First-principles data

Task: estimate the r²SCAN result for SrMn5As3 [Cmcm].
Answer: E above hull 97 meV/atom, cohesive energy of the solid 3.49 eV atom⁻¹, D(EF) 0.49 per eV per atom, unrenormalized Sommerfeld coefficient γ0 10.26 mJ/(mol K²) and ρ 5.97 g/cm3

Q: What does PBEsol+DMFT give for a (100) thin film of ZrCoPt2 (~8 Å thick ({110} of the parent tetragonal lattice), outermost Co replaced by Ni)?
A: The Sommerfeld coefficient γ is 12.364 mJ/(mol K²).

Task: estimate the r²SCAN result for Sc3Ni4Sn2Si2 [Immm].
Answer: E above hull 38 meV/atom, cohesive energy of the solid 4.92 eV atom⁻¹, D(EF) 0.43 per eV per atom, unrenormalized Sommerfeld coefficient γ0 11.2 mJ/(mol K²), ρ 6.30 g/cm3 and spin-orbit-corrected formation energy per atom -0.686 eV atom⁻¹

Q: What does r²SCAN give for Ba2LaAg2TaO8 [P4/mmm]?
A: The E above hull is 32 meV/atom, the cohesive energy of the solid is 5.62 eV atom⁻¹, the D(EF) is 0.11 per eV per atom, the unrenormalized Sommerfeld coefficient γ0 is 3.5 mJ/(mol K²), the ρ is 7.54 g/cm3 and the spin-orbit-corrected formation energy per atom is -2.450 eV atom⁻¹.

Q: What does r²SCAN give for TaMn3 [R-3m]?
A: The E above hull is 138 meV/atom, the cohesive energy of the solid is 4.34 eV atom⁻¹, the D(EF) is 0.86 per eV per atom, the unrenormalized Sommerfeld coefficient γ0 is 8.08 mJ/(mol K²), the ρ is 10.3 g/cm3 and the spin-orbit-corrected formation energy per atom is 0.069 eV atom⁻¹.

Q: What does r²SCAN give for SrGaH5 [Pnma]?
A: The 50 K vibrational entropy is 14.7 J/(mol K), the 100 K vibrational entropy is 39.9 J/(mol K), the 200 K vibrational entropy is 78.4 J/(mol K), the 298 K vibrational entropy is 109.9 J/(mol K), the 600 K vibrational entropy is 186.9 J/(mol K) and the 1000 K vibrational entropy is 259.7 J/(mol K).

Task: estimate the r²SCAN, quasi-harmonic to first order, at constant pressure, with the electrons' part, if any result for La4Ti3O12 [R-3].
Answer: heat capacity at constant pressure at 300 K (r2SCAN) 386 J/(mol K)

Q: What does r²SCAN+U give for Mn2O3F [C2]?
A: The E above hull is 42 meV/atom, the D(EF) is 0.08 per eV per atom, the unrenormalized Sommerfeld coefficient γ0 is 1.14 mJ/(mol K²) and the ρ is 4.89 g/cm3.

Task: estimate the r²SCAN result for AuAl2 with 3/7 substitution of Au atoms by Pt and 4/14 substitution of Al atoms by Sb (remark: it fails the test of stability).
Answer: excess volume relative to the pure elements 3.82 %, heat of formation -0.4945 eV/atom and E_hull (compound itself excluded from the hull) 0.0929 eV/atom

Q: What does r²SCAN give for Gd2TcGa6 [Fm-3m]?
A: The E above hull is 17 meV/atom, the cohesive energy of the solid is 4.05 eV atom⁻¹, the D(EF) is 0.35 per eV per atom, the unrenormalized Sommerfeld coefficient γ0 is 7.29 mJ/(mol K²) and the ρ is 8.13 g/cm3.

Task: estimate the r²SCAN result for Ni2Ta9Se6 [P-62m].
Answer: E above hull 27 meV/atom, cohesive energy of the solid 6.25 eV atom⁻¹, D(EF) 0.38 per eV per atom, unrenormalized Sommerfeld coefficient γ0 15.3 mJ/(mol K²), ρ 11.43 g/cm3 and spin-orbit-corrected formation energy per atom -0.595 eV atom⁻¹

Task: estimate the PBEsol+DMFT result for Zr4Rh3Co [Pm].
Answer: Sommerfeld coefficient γ 9.408 mJ/(mol K²)

Task: estimate the r²SCAN result for Y2Pd2O5 [P42/m].
Answer: 50 K vibrational entropy 11.7 J/(mol K), 100 K vibrational entropy 46.8 J/(mol K), 200 K vibrational entropy 122.4 J/(mol K), 298 K vibrational entropy 187.2 J/(mol K), 600 K vibrational entropy 324.9 J/(mol K) and 1000 K vibrational entropy 434.7 J/(mol K)

Task: estimate the PBEsol+DMFT result for FeGa [Cmcm] (remark: not the ground state).
Answer: Sommerfeld coefficient γ 34.96 mJ/(mol K²)

Q: What does r²SCAN give for Mn3Pt4Au [Pmmm]?
A: The E above hull is 10 meV/atom, the cohesive energy of the solid is 5.07 eV atom⁻¹, the D(EF) is 0.23 per eV per atom, the unrenormalized Sommerfeld coefficient γ0 is 4.40 mJ/(mol K²), the ρ is 15.64 g/cm3 and the spin-orbit-corrected formation energy per atom is -0.578 eV atom⁻¹.

Q: What does r²SCAN+rVV10, harmonic, at constant volume give for La4CS3 [P2/c]?
A: The harmonic heat capacity CV at 298 K (r2SCAN) is 185.6 J/(mol K).